DFT results

Crystal; Symmetry; Method; Result
Na4LiAgAl2F12; R3; r²SCAN; "optical dielectric constant 2.01; lowest zone-center optical phonon frequency 55 cm^-1; highest zone-centre phonon wavenumber with the longitudinal-optical (LO) correction 676 cm^-1; mean infrared-active phonon frequency 104 cm^-1"
SrScSi4N7; P63mc, hexagonal; r²SCAN; "optical dielectric constant 4.91; ε_ionic 9.25; refractive index n 2.22; n_max − n_min 0.003; optical reflectivity at photon energies below E_g 0.143; clamped-ion polarisability 19.5 Å³ per formula unit"